At the r2SCAN with HSE06 band edges level, Si replacing B in Pr$_{2}$MoB$_{2}$O$_{9}$ (P$\bar{1}$, triclinic) (on the 2i (0.24, 0.75, 0.84) site) shows a ZPL position for hole capture by a center of charge 0 of 3.41 eV, a relaxation energy for hole capture in charge state 0 of 1.24 eV, a mean energy of the phonons coupled to hole capture by a centre of charge 0 of 73 meV, a S (Huang–Rhys, lower bound) for h⁺ capture at q = 0 of 17.1, a classical barrier ΔE$_{b}$ for non-radiative hole capture in the 0 charge state of 0.94 eV and an E$_{em}$ (radiative h⁺ capture, initial charge 0) of 2.16 eV.

According to EAM (force field), NiCu3Ag2 (P-3m1) has a volume per atom of 13.9 Å^3/atom.

According to r2SCAN meta-GGA, Nb5Ir (Cmmm) has an ε$_{2}$^inter(0.5 eV) of 86, an ε$_{2}$^inter(0.75 eV) of 66, an ε$_{2}$^inter(1 eV) of 52, an ε$_{2}$^inter(1.25 eV) of 44, an ε$_{2}$^inter(1.5 eV) of 40 and an ε$_{2}$^inter(2 eV) of 35.

According to r2SCAN meta-GGA, WNi$_{5}$Cu$_{2}$ (I4/mmm, tetragonal) has a theoretical E$_{g}$ (with SOC) of 0.00 eV.

At the r2SCAN with HSE06 band edges level, La replacing Sr in BaSrMgSi$_{2}$O$_{7}$ (P2$_{1}$, monoclinic) (remark: further charges may be stable) shows a number of unpaired electrons (q = +1) of 0.00 and a number of unpaired electrons (q = 0) of 1.

At the DFT (PBEsol) level, CaNiCu4 (P-6m2) shows a bulk modulus B of 116 GPa.

According to r2SCAN+rVV10, La$_{6}$BiSb$_{2}$As$_{3}$ (C2/m, monoclinic) has a mean energy of the filled arsenic 4s states measured from the Fermi level of -9.83 eV, a 4p orbital population per As atom (occupied states) of 3.9 and a mean energy of the filled arsenic 4p states measured from the Fermi level of -1.88 eV.

According to HISS+SOC, the (100) surface of FrCuO (Cmcm) (6.1 Å film) (remark: doubtful: it includes the strain energy of another functional's geometry) has a surface energy of 0.15 J/m^2.

At the HSE06+D3(BJ) level, Cl substituting for Se (site 3 of 3) in Bi4Sb2Se3Te6 (P3m1) (1 in 9) shows a theoretical maximum gap around the Fermi energy of 0.352 eV and a theoretical highest occupied to lowest unoccupied eigenvalue gap of 0.000 eV.

According to HSE06 hybrid DFT, BaPt(AsO4)2 (C2/m) has an electronic dielectric constant of 3.56, an optical index n of 1.89, a double refraction of 0.093, an electronic zero-frequency reflectivity R(0) of 0.094 and an electronic polarisability of 19.1 Å³ per formula unit.

At the vdW-DF-cx level, FeRh$_{5}$Pt$_{4}$ (P4/mmm, tetragonal) (remark: not the ground state) shows a DOS near E$_{F}$ (about ±0.2 eV) of 1.546 states/eV per atom, a spin polarisation of the electronic states near the Fermi level of 3.91 % and a highest spin magnetic moment among all atomic sites of 2.389 μB.

At the WC level, CuAl2O4 (Fd-3m) shows a DOS near E$_{F}$ (about ±0.4 eV) of 0.487 states/eV per atom, a spin polarisation of the electronic states near the Fermi level of -66.09 % and a highest spin magnetic moment among all atomic sites of 0.619 μB.

According to r2SCAN+rVV10, CdGa$_{4}$Sb$_{4}$Se (R3m, rhombohedral) has a bulk modulus B of 55 GPa.

According to r2SCAN+rVV10, LaY$_{3}$Se$_{4}$ (P6$_{3}$/mmc, hexagonal) has a colour parameter L* of 74, a CIELAB red-green coordinate a* of 8, a color parameter b* of 49 and a C* value in CIELAB color space of 49.

At the HSE06 hybrid DFT level, Tl2YNpO6 (Fm-3m) shows a theoretical min. direct gap of 1.66 eV, a theoretical E$_{g}$ (with SOC) of 1.42 eV and a theoretical smallest direct gap including spin–orbit coupling (SOC) of 1.42 eV.

At the r2SCAN meta-GGA level, NaBiHgF$_{6}$ (P3, trigonal) shows a hole effective mass in the ab plane of 2.6 m0 and an effective hole mass along the crystallographic c axis of 1.9 m0.

At the r2SCAN meta-GGA level, MgTiIr$_{2}$ (P4/mmm, tetragonal) shows an EFG V$_{zz}$ (Mg) of -0.03 ×10²¹ V/m², an EFG V$_{zz}$ (Ti) of 0.72 ×10²¹ V/m², an EFG asymmetry parameter η at the Ti site of 0.00, a Ti NQCC (absolute value) of 4.29 MHz and a highest pure quadrupole resonance frequency of titanium of 0.919 MHz.

According to r2SCAN+rVV10, Sb$_{3}$Te (Pmm2, orthorhombic) has an unscreened intraband plasma energy of 7.53 eV, a lowest unscreened intraband plasma energy over electric-field directions of 6.31 eV, an energy of the lowest plasmon mode of 5.31 eV, a −Re(ε)/Im(ε) at a wavelength of 633 nm of 1.7, a solar absorptance α$_{s}$ (opaque) of 15 % and a daylight transmission at 10 nm thickness of 17 %.

According to r2SCAN+rVV10, BaAl$_{2}$S$_{4}$ (P4/nbm, tetragonal) (600 K) has a median group velocity v$_{g}$ of the heat carriers in the direction of maximum thermal conductivity of 3.2 km/s and a median phonon scattering time for heat-carrying modes in the direction of best heat conduction of 2.0 ps.

At the r2SCAN meta-GGA level, La2NiPtSi4 (Amm2) shows an unscreened intraband plasma energy of 3.47 eV, a lowest unscreened intraband plasma energy over electric-field directions of 3.30 eV, an energy of the lowest plasmon mode of 15.09 eV, a −Re(ε)/Im(ε) at a wavelength of 633 nm of 0.06, a solar absorptance α$_{s}$ (opaque) of 44 % and a daylight transmission at 10 nm thickness of 27 %.

According to HSE06 hybrid DFT, Li2Cu2NpS4 (C2/m) has a theoretical energy band gap of 1.70 eV.

At the r2SCAN+rVV10 level, amorphous Sb$_{6}$Se$_{94}$ (remark: a learned potential made the glass) shows a constant-volume specific heat (harmonic approximation, 500 K) of 0.301 kJ/(kg K) and a constant-volume specific heat (harmonic approximation, 600 K) of 0.303 kJ/(kg K).

At the r2SCAN meta-GGA level, SrAl$_{2}$Si$_{2}$ (P$\bar{3}$m1, trigonal) shows an EFG V$_{zz}$ (Sr) of -1.20 ×10²¹ V/m², an EFG asymmetry parameter η at the Sr site of 0.00, a Sr NQCC (absolute value) of 8.86 MHz, a highest pure quadrupole resonance frequency of strontium of 1.48 MHz, an EFG V$_{zz}$ (Al) of 0.29 ×10²¹ V/m² and an EFG asymmetry parameter η at the Al site of 0.00.

According to r2SCAN+U, LaMnF$_{5}$ (C2/c, monoclinic) has an energy above hull (E$_{hull}$) of 102 meV/atom and a density ρ of 3.96 g/cc.